Simulation summary

Crystal, Symmetry, Functional, Remark, Result
ordered W0.5Mo0.5Te2, "P21/m, monoclinic", PBE+D3(BJ), -, unit cell volume 291.0 Å³; number of atoms in the cell 12
Zr2VN3, P-3m1, DFT (PBE), doubtful, cell volume V (Z = 1) 66.07 Å³
Co1 Ge4 Ni3, "Pm, monoclinic", DFT (PBEsol), -, unit cell volume 104.2 Å³; number of formula units Z 1
As6 Rh7 Tb4, "Im-3m, cubic", r2SCAN meta-GGA, -, conventional cell volume (34 atoms) 585.8 Å³
Hf1 O6 V3, "R-3, rhombohedral", HSE06 hybrid DFT, -, unit cell volume (hexagonal axes) 704.7 Å³; number of atoms in the cell 60
Ba2MgP2, Cmc21, r2SCAN+rVV10, -, unit-cell volume 604.2 Å³; number of atoms in the cell 20
Hg2BrI, I4mm, DFT-LDA, -, volume of the unit cell 241.6 Å³; number of formula units Z 2
Ge2 Sn1 Te3, "Immm, orthorhombic", DFT (PBEsol), -, unit cell volume (12 atoms) 329.1 Å³
Cd1 Pb3 Se4, "R-3m, rhombohedral", DFT (PBE), -, conventional cell volume (hexagonal axes) 679.8 Å³; number of atoms in the cell 24; volume per atom 28.33 Å³
C6 Ge2 Pb3 Si5, "P3m1, trigonal", rev-vdW-DF2, -, conventional cell volume 258.4 Å³; number of formula units Z 1
F2 Sr1, "Pnma, orthorhombic", PET-OMAD-S (machine-learned potential), -, unit cell volume 173.7 Å³; number of formula units Z 4
Hf1 O6 Pb2 Zr1, "P4/mmm, tetragonal", MACE-MPA-0 (machine-learned potential), -, unit cell volume 146.4 Å³; number of atoms in the cell 10
Br3 Li4 S2 Sb1, "C2/m, monoclinic", r2SCAN+D4, -, unit cell volume (40 atoms) 833.2 Å³
TaOsSi, F-43m, r2SCAN meta-GGA, -, volume of the conventional unit cell 208.7 Å³; number of atoms in the cell 12
B1 Ir2 Sc6, "C2/m, monoclinic", r2SCAN meta-GGA, -, cell volume V 353.5 Å³; number of formula units Z 2
C1 N1 Nb1 Ta1, "R3m, rhombohedral", DFT (PBEsol), -, unit-cell volume (hexagonal axes) 130.0 Å³; number of formula units Z 3; volume per atom 10.83 Å³